DFT results

formula & theory & remark & dens. [g/cm3] & elastic modulus [GPa] & CN_avg & average bond length [Å] & formation energy per atom (E$_{form}$) [eV/atom] \\
\hline
amorphous Sn8Te85S7 & r²SCAN+rVV10 & a learned potential made the glass & 5.695 & 21.139 & 2.553 & 2.849 & 0.055 \\